First-principles data

Task: estimate the LDA result for Al3Ag (space group Pm-3m).
Answer: cell volume (Z = 1) 63.93 Å³

Task: estimate the PBEsol result for TiSrP2O8 (space group C2/m).
Answer: cell volume 310.0 Å³ and number of atoms in the cell 24

Q: What does r2SCAN+rVV10 give for CuAsO4 (space group C2/c)?
A: The cell volume (Z = 4) is 312.0 Å³.

Task: estimate the r²SCAN result for NbRaO3 (space group Pm-3m).
Answer: cell volume (5 atoms) 71.20 Å³

Q: What does LAK give for AlGa3P3As (space group Pmm2)?
A: The cell volume is 173.2 Å³ and the number of formula units Z is 1.

Q: What does PBEsol give for Al2Hf4CO (space group P-3m1)?
A: The cell volume (Z = 1) is 125.9 Å³ and the volume per atom is 15.74 Å³.

Task: estimate the PBEsol result for ZrGe2O6 (space group P-31m).
Answer: cell volume (9 atoms) 94.24 Å³

Q: What does LAK give for zircon-type YAsO4?
A: The cell volume is 320.2 Å³, the number of atoms in the cell is 24 and the volume per atom is 13.34 Å³.

Q: What does r²SCAN give for Bi2TiNbO7 (space group C2)?
A: The cell volume (Z = 4) is 595.3 Å³ and the volume per atom is 13.53 Å³.

Q: What does SevenNet-l3i5 (machine-learned potential) give for Sn4GeSe5 (space group I4)?
A: The cell volume is 545.0 Å³ and the number of formula units Z is 2.

Task: estimate the r²SCAN result for SiOS (space group I-43m).
Answer: cell volume 3554 Å³ and number of formula units Z 48

Q: What does PET-OMat-S (machine-learned potential) give for Pb4AsI5 (space group C2/m)?
A: The cell volume is 838.0 Å³ and the number of atoms in the cell is 20.

Task: estimate the LDA result for Sn2Cu3Ag3 (space group Pm).
Answer: cell volume (Z = 1) 125.3 Å³ and volume per atom 15.66 Å³

Q: What does SevenNet-l3i5+D3(BJ) (machine-learned potential) give for CdRbCl3 (space group Pm-3m)?
A: The cell volume is 142.3 Å³ and the number of atoms in the cell is 5.

Q: What does r2SCAN+rVV10 give for PbGeI3 (space group P-3m1)?
A: The cell volume is 390.1 Å³ and the number of atoms in the cell is 10.

Q: What does PBEsol give for PdPtGeSi (space group Pm)?
A: The cell volume (Z = 2) is 123.1 Å³.

Q: What does LDA give for HgY (space group Pm-3m)?
A: The cell volume (Z = 1) is 47.68 Å³.

Task: estimate the vdW-DF-cx result for Fe2LuO4 (space group R-3m).
Answer: cell volume (hexagonal axes, Z = 3) 249.9 Å³ and volume per atom 11.90 Å³

Task: estimate the OFR2 result for MoNi3 (space group P63/mmc).
Answer: cell volume 91.96 Å³, number of atoms in the cell 8 and volume per atom 11.50 Å³

Task: estimate the r2SCAN+rVV10 result for Ge3As2S3 (space group Pmn21).
Answer: cell volume (16 atoms) 347.8 Å³

Task: estimate the PBEsol result for ZnCd3Se4 (space group P-4m2).
Answer: cell volume (8 atoms) 213.5 Å³

Task: estimate the r2SCAN+U result for Cu3(PO4)2 (space group R3).
Answer: cell volume (hexagonal axes) 462.9 Å³ and number of atoms in the cell 39

Q: What does PBE+D3(BJ) give for trigonal Se (space group P3221)?
A: The cell volume (3 atoms) is 73.32 Å³.

Q: What does r2SCAN+rVV10 give for BiRa2O3I (space group R-3)?
A: The cell volume (hexagonal axes, Z = 6) is 1213 Å³.

Q: What does r²SCAN give for TaAg3Te4 (space group P-43m)?
A: The cell volume (Z = 1) is 268.0 Å³.

Task: estimate the r²SCAN result for ScBeON (space group P3m1).
Answer: cell volume 38.44 Å³, number of atoms in the cell 4 and volume per atom 9.610 Å³

Q: What does MACE-MPA-0 (machine-learned potential) give for In3PAsSb (space group Imm2)?
A: The cell volume is 367.7 Å³ and the number of atoms in the cell is 12.

Task: estimate the PBE0 result for Cs2InBr2Cl3 (space group Fmm2) (remark: doubtful: it relaxed to a cell whose proportions differ from the given one's by over 8%).
Answer: cell volume 1359 Å³, number of atoms in the cell 32 and volume per atom 42.46 Å³

Q: What does PBEsol give for Cu3Ni2Zn (space group P6/mmm)?
A: The cell volume (6 atoms) is 74.53 Å³ and the volume per atom is 12.42 Å³.

Task: estimate the HSE03 result for TaWAl2 (space group Pm).
Answer: cell volume (Z = 1) 63.43 Å³

Q: What does PET-OMat-S (machine-learned potential) give for delta′-Al3Li?
A: The cell volume is 65.02 Å³ and the number of formula units Z is 1.

Q: What does PET-OMat-S (machine-learned potential) give for CoLiBr4 (space group I-4)?
A: The cell volume (Z = 2) is 407.0 Å³.